NaMnCrTe2 (P-4m2); DFT (r2SCAN); net spin moment: 0.0 μB per atom
La6InGa (P4/mmm); r2SCAN+rVV10 (remark: the magnetic order is undecided); net spin moment: 0.1 μB per atom